Computed values

L10 CoNi
functional: r2SCAN
magnetization M: 1.29 μ_B/atom
observed: Co0.5Ni0.5 (alloy, Fm-3m): saturation moment per atom 1.14 μB

cubic Mg2NiAu (Fm-3m, cubic)
functional: PBEsol
lowest ω_opt(Γ) (< 0 if imaginary): 97.41 cm^-1
electron-phonon coupling constant λ: 0.315
mean free path of electrons at 300 K: 15.59 nm

CuPt2S4 (P2/m), electrons
functional: r²SCAN with spin–orbit coupling
remark: The undoped crystal's own electrons and holes change the coefficient by 10 μV/K or more up to 10¹⁹ per cm³ at 600 K and up to 10²⁰ at 900 K, and the second set's often at heavier doping and lower temperature too. Those values hang on the gap, and on giving electrons and holes the same relaxation time. r2SCAN usually makes a gap too narrow. HSE06 gives these bands a gap of 0.98 eV
maximum S²σ/τ at 300 K: 15 ×10¹⁰ W/(m K² s)
maximum S²σ/τ at 600 K: 42 ×10¹⁰ W/(m K² s)
maximum S²σ/τ at 900 K: 65 ×10¹⁰ W/(m K² s)

Cu4ZnSn (P-1)
functional: r2SCAN
mean density of states in a window of roughly ±0.2 eV centred on E_F: 0.241 states/eV per atom

CaYAgTe3 (Cmcm)
functional: r²SCAN+rVV10
m_e*: 0.68 m₀

monoclinic KLiYF5 (P21/c, monoclinic), Mg atom occupying a Li lattice site (Mg_Li), growth conditions giving the lowest defect formation energy
functional: r²SCAN with HSE06 band edges
remark: further charges may be stable
formation energy for E_F in the middle of the band gap: -1.68 eV

half-Heusler TiPtGe (F-43m)
functional: r2SCAN
theoretical density: 9.97 g cm⁻³
energy relative to competing phases: -235 meV/atom
crystal binding energy relative to isolated atoms: 5.71 eV/atom

monoclinic ScNiGa (C2/m, monoclinic)
functional: r2SCAN
interband contribution to ε_2 at 0.5 eV: 82
interband contribution to ε_2 at 0.75 eV: 45
interband contribution to ε_2 at 1 eV: 26
interband contribution to ε_2 at 1.25 eV: 21
interband contribution to ε_2 at 1.5 eV: 21
interband contribution to ε_2 at 2 eV: 19

monoclinic C12H8CuN2O4 (Cc, monoclinic)
functional: HSE06
size of the largest magnetic moment inside any copper atomic sphere: 0.74 μB

rhombohedral ZnCN2 (R-3m, rhombohedral)
functional: vdW-DF3-opt1
heat of formation: -0.10 eV/atom

rhombohedral Mn2Pd4GaSb (R-3m, rhombohedral)
functional: r2SCAN
absolute value of the spin moment μ_S at the Mn site (SOC included): 4.13 μB
total spin moment (SOC included): 8.88 μB per formula unit

ZrNCl (R-3m)
functional: r²SCAN+rVV10
energy above the convex hull: 0.0 meV/atom
crystal binding energy relative to isolated atoms: 6.22 eV/atom
theoretical density: 4.50 g cm⁻³

VF4 (I4/mmm)
functional: r²SCAN+U+rVV10 shifted to the HSE06 gap
n(E ⊥ c) at 589 nm: 1.62
refractive index n_c at 589 nm: 1.94

trigonal Fe3Co4Sn2 (P-3m1, trigonal)
functional: HSE06
mean density of states in a window of roughly ±0.2 eV centred on E_F: 0.202 states/eV per atom
spin polarization near E_F: -12.11 %
highest spin moment of any atom: 3.414 μB

Pd2B on diamond(110)
functional: r²SCAN with HSE06 band edges
remark: this method failed its lab check
n-type Schottky barrier: 4.17 eV
p-type Schottky barrier: 1.13 eV

Sr5MgS6 (C2/m), -2.4% uniaxial strain along [010]
functional: HSE06
longest Mg–X distance (X = first-shell neighbor): 2.809 Å
average lateral strain: 0.614 %